DFT results

compound, space group, functional, result
EuUI6, C2/c, r2SCAN+rVV10, Js 0.29 T
Cr5Rh, Cmmm, r²SCAN, Js 0.46 T; spin polarization of the density of states at the Fermi level 83 %